Computed values

[DFT (LDA)] BaAu₂ (P6/mmm, No. 191): unit-cell volume (3 atoms) = 78.53 Å³, volume per atom = 26.18 Å³
[MS2] double perovskite Sr2AlTaO6 (Fm-3m): unit-cell volume = 471.6 Å³, number of formula units Z = 4
[r²SCAN+D3(BJ)] SnZnO₂ (P4mm, No. 99): unit-cell volume = 67.09 Å³, number of atoms in the cell = 4
[r²SCAN+rVV10] Rb₂Gd₂Sb₂Se₉ (C2/m, No. 12): unit-cell volume (120 atoms) = 3470 Å³
[DFT-PBEsol] TlNb2CTe2 (P-3m1): unit-cell volume = 123.1 Å³, number of atoms in the cell = 6, volume per atom = 20.51 Å³
[DFT-PBEsol] monoclinic InGaO₃ (C2/m, No. 12): unit-cell volume = 247.7 Å³, number of formula units Z = 4
[HISS] CoRu₇ (Fm-3m, No. 225): unit-cell volume (32 atoms) = 407.3 Å³, volume per atom = 12.73 Å³
[DFT-HSE06] K2ScSbTe4 (P2/m): unit-cell volume = 273.0 Å³, number of atoms in the cell = 8